Simulation summary

| formula | space group | case | method | remark | result |
|---|---|---|---|---|---|
| Fm-3m CaF2(111) on R-3m Sb2Te2Se(0001) | - | - | r2SCAN+rVV10 | - | work of separation 0.21 J/m²; minimum interfacial distance 3.16 Å; interfacial dipole shift -0.15 eV |
| monoclinic F₅Ni₂ | C2/c | - | DFT (r2SCAN) | - | DOS within ~0.4 eV of EF 0.389 states/eV per atom; degree of spin polarisation around EF 44.77 %; maximum site-projected spin moment 1.381 Bohr magnetons |
| monoclinic lithium hafnate (Li₂HfO₃) | C2/c | Hfᵢ defect | r2SCAN with HSE06 band edges | further charges may be stable | (+4/+2) thermodynamic transition level above the valence band edge 4.74 eV; (+4/+2) thermodynamic transition level below the conduction band edge 1.28 eV; (+2/0) thermodynamic transition level above the valence band edge 5.26 eV; (+2/0) thermodynamic transition level below the conduction band edge 0.76 eV; (0/-1) thermodynamic transition level above the valence band edge 5.66 eV; (0/-1) thermodynamic transition level below the conduction band edge 0.36 eV |
| orthorhombic CdHg₂S₂Se | Cmc2₁ | at 4.5 GPa | hybrid DFT (HSE06) | - | theoretical minimum direct band gap 0.954 eV |